Sc<sub>2</sub>FeIr in P4/mmm by DFT (LDA) → density of states within about 0.2 eV of the Fermi level 0.954 states/eV per atom, mean Fermi velocity 3.052 10⁵ m/s, spin polarisation near the Fermi level -64.10 %, largest spin moment on one atom 0.708 μB
YNi<sub>2</sub>Si<sub>2</sub> in I4/mmm by DFT (PBEsol) → density of states within about 0.2 eV of the Fermi level 0.620 states/eV per atom